First-principles data

* Si$_3$As$_2$Se$_3$ (Cmc2$_1$, #36): r2SCAN+rVV10 formation energy -0.28 eV/atom